Calculated properties

r2SCAN+rVV10 run on Fm-3m TbTe(100) on P-3m1 SnS2(0001) (remark: this method failed a lab check: work of separation) finished: work of separation = 1.72 J/m²
MACE-MPA-0 (machine-learned potential) run on rhombohedral Li2TlAsI6 (space group R-3) finished: elastic constant C44 = 4.44 GPa, Poisson's ratio (Hill average) = 0.265, longitudinal speed of sound in a polycrystal = 2.038 km/s, transverse speed of sound in a polycrystal = 1.153 km/s, elastic Debye temperature = 112.0 K